Calculated properties

[r²SCAN, against HSE06's band edges] Bi4Si3O12 [I-43d], O vacancy: donor level below the CBM = 2.91 eV, acceptor ionization energy = 4.23 eV, ionisation energy of the defect's deepest level with respect to the closer band edge = 2.42 eV
[r²SCAN, against HSE06's band edges] B3 AlP, nickel substitutional on aluminum: donor level below the CBM = 2.16 eV, acceptor ionization energy = 1.17 eV, ionisation energy of the defect's deepest level with respect to the closer band edge = 1.12 eV, defect emission peak energy = 0.97 eV, classical barrier for nonradiative carrier capture = 1.20 eV
[r²SCAN, against HSE06's band edges] YScO₃ [Ibca], copper at an interstitial site: donor level below the CBM = 0.99 eV, acceptor ionization energy = 4.62 eV, ionisation energy of the defect's deepest level with respect to the closer band edge = 1.61 eV
[r²SCAN, against HSE06's band edges] BeGa₂O₄ [R3̄], hydrogen at an interstitial site: donor level below the CBM = 0.74 eV, acceptor ionization energy = 4.26 eV, ionisation energy of the defect's deepest level with respect to the closer band edge = 0.74 eV, ΔE_form(H_i, q = +1, E_F = E_VBM) for a H₂ gas reservoir = -2.15 eV
[r²SCAN+rVV10, against HSE06's band edges] PbSnTe2 [R-3m], interstitial Br: donor level below the CBM = 0.49 eV, acceptor ionization energy = 0.16 eV, ionisation energy of the defect's deepest level with respect to the closer band edge = 0.16 eV